Calculated properties

[r2SCAN] La2RuB10 [Pbam]: EFG V_zz (La) = 7.58 ×10²¹ V/m², EFG asymmetry (La) = 0.21, La quadrupolar coupling magnitude = 37.8 MHz, highest pure quadrupole resonance frequency of lanthanum = 8.05 MHz, EFG V_zz (Ru) = -4.37 ×10²¹ V/m², EFG asymmetry (Ru) = 0.32
[r2SCAN+rVV10] monoclinic K2MnHf2Se6 [C2/m]: hole effective mass along [010] = 1.6 m_e, hole effective mass along the a axis = 2.9 m_e
[GW (G0W0 from r2SCAN)] rhombohedral MgAl10O16 [R3m]: computed E_g = 8.17 eV
[r2SCAN] hexagonal BaLaPt8B2 [P6/mmm]: mean imaginary dielectric constant ε₂ due to interband transitions at wavelengths of 800 to 2500 nm = 34
[r2SCAN] CaVO3 [C2/m], (110) surface, ending in O over V and, on the other side, ending in Ca over 2 O: average surface formation energy = 1.24 J/m2, average tensile surface stress (τ_11 + τ_22)/2 = -2.2 N/m
[GFN1-xTB (tight binding)] rhombohedral ordered Ga0.75Al0.25P0.25As0.75 [R3m], at 2 GPa (remark: without LO-TO splitting): highest Γ-point phonon frequency = 357 cm⁻¹
[r2SCAN+rVV10] Tl3LaTm2Se6 [C2/m]: m_h* (⊥ ab plane) = 0.18 m_e, hole effective mass along [010] = 0.48 m_e, hole effective mass along the a axis = 0.48 m_e
[r2SCAN] monoclinic YScCr2Si2C [Cm]: G = 77.9 GPa, elastic modulus = 189 GPa, ν = 0.21, calculated density = 4.63 g cm⁻³, incompressibility K = 108 GPa, universal elastic anisotropy index = 0.37
[r2SCAN] La2MgGa [Cmcm]: ρλ product along the least favorable axis = 44.3 ×10⁻¹⁶ Ω m²
[r2SCAN+rVV10] Ba3P2O8 (0001) [R-3m]/BiNbO4 (010) [Pnna]: interface separation energy = 0.671 J/m2, closest atomic contact across the interface = 2.41 angstrom, potential step due to the interface dipole = -1.04 eV
[r2SCAN] tetragonal SrCu2Ge2 [I4/mmm]: EFG asymmetry (Ge) = 0.00, Ge quadrupolar coupling magnitude = 34.8 MHz, highest pure quadrupole resonance frequency of germanium = 5.80 MHz
[r2SCAN+rVV10] monoclinic IrWTe4 [Cm]: W-projected spin moment magnitude from a calculation with spin-orbit coupling = 0.55 Bohr magnetons
[r2SCAN with HSE06 band edges] berlinite (AlPO4), point defect H_{i}, in the growth that favours it most: E_form at the VBM (q = +1) = -1.94 eV, E_form at the VBM (q = 0) = 3.31 eV, E_form at the VBM (q = -1) = 7.83 eV
[DD-RSH-CAM] MgHf2O5 [Cmcm], O vacancy, site 8f at 0 0.05 0.11 (remark: further charges may be stable): double donor level (+2/+1) above E_v = 4.93 eV, double donor level (+2/+1) below E_c = 3.13 eV, donor level (+1/0) above E_v = 5.56 eV, donor level (+1/0) below E_c = 2.50 eV, acceptor level (0/-1) above E_v = 7.15 eV, acceptor level (0/-1) below E_c = 0.91 eV
[r2SCAN shifted to the HSE06 gap] monoclinic RbMgSn [C2/m]: computed absorption onset energy minus bandgap = 0.19 eV, direct absorption edge (α = 10 μm⁻¹) = 1.07 eV, linear absorption coefficient (direct transitions, 589 nm) = 30 per μm, ideal solar conversion efficiency of a 0.5 micron thick PV cell without phonon-assisted absorption = 9.4 %
[r2SCAN] monoclinic TeSeI2 [Cm]: bandgap (r2SCAN, SOC not included) = 0.42 eV
[TPSS] orthorhombic Sc3Ga2Al3P8 [Cmm2], +1.6% biaxial strain in the (001) plane, other dimensions held: hole effective mass (harmonic mean over directions) = 1.495 m_e
[HSE06] monoclinic Pb2Cu(BO3)2 [P2_1/c]: optical permittivity ε_opt = 4.28, RI = 2.07, birefringence = 0.133, reflectivity below the band gap = 0.121, α_e = 17.4 Å³ per formula unit
[r2SCAN] Sr5Ag [P4/mmm], -2% biaxial strain in the (100) plane: c = 16.36 angstrom, calculated density = 3.358 g cm⁻³, average nearest-neighbour interatomic distance = 3.707 angstrom, minimum first-shell distance around Sr = 3.406 angstrom, maximum distance from Sr to its first-shell neighbors = 4.290 angstrom, strain component in the direction normal to (100) = 0.720 %
[r2SCAN+rVV10] HgGaBr [P3m1]: band center ε_4p − E_F of occupied Br states = -4.26 eV
[HSE06] tetragonal Y4ScAs5 [I4/m]: DOS near E_F (about ±0.4 eV) = 0.070 states/eV per atom
[r2SCAN] tetragonal ScFe2CoC [P4/mmm]: normalized volume derivative of the magnetic moment, (V/M)(dM/dV) = 1.81, incompressibility K = 138 GPa
[r2SCAN with HSE06 band edges] orthorhombic NaRhZrO4 [Imma], point defect Zr_{Rh}: N_unpaired (q = +1) = 0.00, N_unpaired (q = 0) = 1, N_unpaired (q = -1) = 0.00
[HSE06] Sr2ScTiO6 [C2/m]: computed E_g (one spin channel) = 5.08 eV
[r2SCAN+rVV10 with HSE06 band edges] FeSn2 (100) [I4/mcm]/RbTbSe2 (10-11) [R-3m] stack (remark: this method failed a lab check: a barrier's change between two metals on one substrate; 4f levels left out): n-type barrier height = 0.67 eV, p-type barrier height = 1.87 eV
[HSE06+BSE] ScAl2N3 [P3m1], at 12 GPa: ground-state direct-exciton binding energy = 0.476 eV, first bright exciton energy E_X = 3.876 eV, refractive index at 589 nm including excitonic effects = 2.451
[HSE06] tetragonal ordered In0.2Al0.8Sb [I-4], (1 0 0)-oriented surface, 19.7 Å film: computed E_g = 0.91 eV
[PBEsol] monoclinic C [C2/m], +0.5% uniaxial strain along [100]: hole effective mass (harmonic mean over directions) = 0.531 m_e, E_strain = 0.503 meV atom⁻¹, uniaxial stress σ (positive in tension) = 5.642 GPa; vs experimental value: unstrained C (diamond, Fd-3m): hole mass = 0.75 m_e (298 K)
[r2SCAN+U and HSE06] orthorhombic PbNi(SeO3)2 [Cmc2_1]: C44 = 13.9 GPa, C55 = 19.7 GPa, C66 = 41.8 GPa
[PBEsol] K2Li2SSe [P4mm]: lowest Γ-point phonon frequency excluding acoustic modes (imaginary reported as negative) = 99.74 cm⁻¹, mean clamped-ion dielectric constant = 3.932, long-wavelength index of refraction (isotropic average) = 1.983, refractive index difference n_e − n_o = -0.043
[CHGNet 0.3.0 (machine-learned potential)] Be2SSe [P-4m2], -0.8% uniaxial strain along [110]: average volume per atom = 15.9 A^3/atom
[r2SCAN+rVV10 shifted to the HSE06 gap] trigonal TlAgSeCl6 [P312]: long-wavelength index of refraction = 2.20, optical permittivity ε_opt = 4.83, refractive index n (λ = 589 nm) = 2.37, optical birefringence (λ → ∞) = 0.026, Δn at 589 nm = 0.046, Abbe number (ν_d) = 7.4